First-principles data

cubic Sr$_{3}$AsN [No. 221] was studied in PBE, where its net magnetic moment equals 0.00 μB per formula unit. Cs2PbMo2O8 [P-3m1] was studied in r2SCAN, where its magnetic moment equals 0.00 μB per formula unit. Within r²SCAN+U+rVV10, rhombohedral AgFe(SeO$_{3}$)$_{2}$ [No. 148] is found to have a total spin moment of 0.00 μB per formula unit. Within r²SCAN+rVV10, inverse spinel magnesium ferrite [No. 74] is found to have a magnetic moment of 0.00 μB/formula unit. Within PBE, hexagonal Fe$_{2}$SeTe [No. 187] (remark: another spin order may be lower) is found to have a net moment per formula unit of 3.32 μB. tetragonal Ge₂PrRh₂ [I4/mmm] was studied in PBE (remark: 4f moments left out), where its magnetic moment per formula unit equals 0.00 μB. Within r2SCAN, monoclinic PuCo$_{3}$ [No. 12] is found to have a magnetic moment per formula unit of 1.21 μB. Within r2SCAN, BaPb(BO3)2 [R-3] is found to have a total magnetic moment per formula unit of 0.00 μB.